Crystal; Symmetry; System; Functional; Remark; Result; expt.
Cr3Ir; Pm-3n; -; r²SCAN; -; "shear modulus μ 107 GPa; E 265 GPa; Poisson's ratio ν 0.24; density 11 g/cm³; bulk modulus B 169 GPa; A^U 0.19"; -
AgInMnTe3; Cm; -; r2SCAN+rVV10; -; "average frequency weighted by the Ag partial VDOS 79 cm⁻¹; average frequency weighted by the Mn partial VDOS 155 cm⁻¹; average frequency weighted by the In partial VDOS 114 cm⁻¹; average frequency weighted by the Te partial VDOS 105 cm⁻¹"; -
NiCu0.75Mn0.25F6; R-3; disordered solid solution; r2SCAN+U; -; "average Mn–F bond length 1.82 Å; average Cu–F bond length 1.88 Å"; -
F3HTl; C2/c; -; r²SCAN; -; "convex hull distance ΔE_hull 47 meV per atom; cohesion energy 3.25 eV per atom; density 6.60 g/cm³; formation energy per atom including spin-orbit coupling -1.809 eV per atom"; -
film of face-centered cubic Pt (111) on monoclinic Ta2O5 (100); -; -; r2SCAN+rVV10; -; "minimum distance across the interface d_min 2.10 Å; interface dipole (ID) 0.485 eV"; -
CoFeNb; Imma; -; r²SCAN; -; formation energy per atom -0.05 eV per atom; -
ferroelectric LiTaO3; R3c; holes; HSE06 + SOC; -; "maximum power factor per unit relaxation time (PF/τ) at 300 K 22 ×10¹⁰ W/(m K² s); maximum power factor per unit relaxation time (PF/τ) at 600 K 38 ×10¹⁰ W/(m K² s); maximum power factor per unit relaxation time (PF/τ) at 900 K 43 ×10¹⁰ W/(m K² s)"; -
Li4Nb3O12Ta; R3; V_O, Wyckoff 9b, (x, y, z) = (0.01, 0.38, 0.47); HSE06; further charges may be stable; "(2+/+) level relative to the valence band maximum 4.12 eV; (2+/+) level's depth below the conduction band minimum 1.00 eV; (+/0) level relative to the valence band maximum 4.45 eV; (+/0) level's depth below the conduction band minimum 0.66 eV"; -
MgSn9Y2; P4/mmm; Ti_Y, 1 of 4 replaced; HISS; -; density of states N(E) averaged over approximately EF ± 0.4 eV 0.409 states/eV per atom; -
CrCu3Se4; P-43m; -; optB88-vdW; -; magnetic moment per atom 0.12 μ_B/atom; -
Ba2CeInS5; Cmc2_1; -; r2SCAN+rVV10 shifted to the HSE06 gap; -; "n∞ 2.16; high-frequency dielectric constant 4.67; RI at 589 nm 2.24; birefringence in the long-wavelength limit 0.042; birefringence value (Δn) at λ = 589 nm 0.063; threshold energy for direct absorption of 1 per micrometer 2.35 eV"; -
stillwellite-type barium borophosphate; -; F_O, 6c position, (x, y, z) = (0.14, 0.57, 0.7); r2SCAN with HSE06 band edges; further charges may be stable; "(+/-) level relative to the valence band maximum 4.29 eV; (+/-) level's depth below the conduction band minimum 3.25 eV"; -
As3B2In2Sb; Fmm2; P = 2 GPa; OFR2; -; density of states N(E) averaged over approximately EF ± 0.2 eV 0.054 states/eV per atom; -
Aurivillius-phase strontium bismuth titanate; Cmc2_1; -; r2SCAN+rVV10; -; "density 7.48 g/cm³; formation energy with respect to competing phases 3 meV per atom; cohesion energy 5.70 eV per atom"; density 7.4456 g/cm³ (orthorhombic, four-layer bismuth layer structure, ceramic, X-ray density, X-ray diffraction)
MnCoB; Fmmm; (101) surface; r²SCAN; -; γ_surf 2.46 J/m²; -
ZrTiCrC; P-6m2; -; PBEsol; -; "density 6.037 g/cm³; average nearest-neighbor distance 2.280 Å; length of lattice vector a 3.014 Å; unit cell dimension c 14.20 Å; average Ti-site bond length (12 nearest neighbors) 2.970 Å"; -